We ran full matrix elements in PBEsol, on HSE06's bands on WMoSe4 [P-6m2] (carriers: holes) and found that its hole mobility from full matrix elements is 1000 cm²/(V s).
When CdSiP<sub>2</sub> (cadmium silicon diphosphide) [#122] is calculated with full matrix elements in PBEsol, on HSE06's bands, the hole mobility from full matrix elements is 300 cm²/(V s).
When chalcopyrite copper aluminium ditelluride is calculated with full matrix elements in PBEsol, on HSE06's bands, the hole mobility from full matrix elements is 330 cm²/(V s).
When TmCs<sub>3</sub>S<sub>3</sub> [#12] is calculated with full matrix elements in PBEsol, on HSE06's bands, the hole mobility from full matrix elements is 0.8 cm²/(V s).